Simulation summary

We ran r2SCAN on AsLa5Ni2 [C2/c] and found that its cell volume V (64 atoms) is 1780 Å³. We ran vdW-DF-cx on CaSb4Sr [P-1] and found that its cell volume V (12 atoms) is 358.2 Å³. When Hf2S10Sn2Zr [Cm] is calculated with r2SCAN+D3(BJ), the cell volume V (Z = 2) is 687.2 Å³. When tin(IV) oxide (SnO2) [Pbca] is calculated with PET-OMAD-S+D3(BJ) (machine-learned potential), the cell volume V is 301.2 Å³ and the number of atoms in the cell is 24. When Hf4InN2Pt [P-6m2] is calculated with BEEF-vdW, the cell volume V is 130.1 Å³, the number of formula units Z is 1 and the volume per atom is 16.27 Å³. When C9Sn2Ti10 [P-3m1] is calculated with r2SCAN, the cell volume V (21 atoms) is 244.9 Å³ and the volume per atom is 11.66 Å³. When AcN2 [C2/c] is calculated with r2SCAN, the cell volume V is 193.3 Å³, the number of formula units Z is 4 and the volume per atom is 16.11 Å³. When delafossite CuLaO2 [R-3m] is calculated with B3LYP, the cell volume V (hexagonal axes, 12 atoms) is 223.8 Å³ and the volume per atom is 18.65 Å³. When Cd6S2SeTe3 [P3m1] is calculated with r2SCAN, the cell volume V is 369.2 Å³ and the number of atoms in the cell is 12. We ran r2SCAN on CsNaO4PTl [I-4] and found that its cell volume V (16 atoms) is 282.1 Å³. We ran PBE on Al9CaNi [P63/mmc] and found that its cell volume V (Z = 2) is 393.8 Å³ and its volume per atom is 17.90 Å³. When GaSiW [P4/nmm] is calculated with r2SCAN, the cell volume V (78 atoms) is 1195 Å³ and the volume per atom is 15.32 Å³. When CsCl-type InLa [Pm-3m] is calculated with HSE06, the cell volume V (Z = 1) is 61.70 Å³. We ran r2SCAN+rVV10 on GaAlH4SeSBrCl5 [P1] and found that its cell volume V is 303.0 Å³, its number of atoms in the cell is 14 and its volume per atom is 21.64 Å³. We ran GFN1-xTB (tight binding) on columbium (Nb) [Im-3m] and found that its cell volume V (2 atoms) is 38.21 Å³. When AgAl4Ga4 [I4/mmm] is calculated with revTPSS, the cell volume V (18 atoms) is 296.8 Å³. When Os [P63/mmc] is calculated with r2SCANh, the cell volume V (2 atoms) is 27.74 Å³. We ran r2SCAN on CuRh9Ta2 [P4/mmm] and found that its cell volume V (Z = 1) is 169.1 Å³ and its volume per atom is 14.09 Å³. We ran HSE06 on BCo2GeLa [I4mm] and found that its cell volume V is 150.8 Å³ and its number of atoms in the cell is 10. We ran MACE-MPA-0+D3(BJ) (machine-learned potential) on In3Ga2P3As2 [Imm2] and found that its cell volume V (20 atoms) is 493.5 Å³. When CuAg3Zn2Si2S8 [P1] is calculated with PBEsol, the cell volume V is 311.5 Å³ and the number of atoms in the cell is 16. When BeCdSeTe3Zn2 [Pm] is calculated with AM05+U, the cell volume V (Z = 1) is 210.8 Å³. When Al3Co3NbTa [P4mm] is calculated with PET-OMat-S (machine-learned potential), the cell volume V is 112.5 Å³ and the number of formula units Z is 1. We ran MACE-MPA-0+D3(BJ) (machine-learned potential) on Mg2Zn4SSe5 [P3m1] and found that its cell volume V (Z = 1) is 280.3 Å³.